[r²SCAN] AgNO3·H2O (C2): energy of formation = -0.5 eV per atom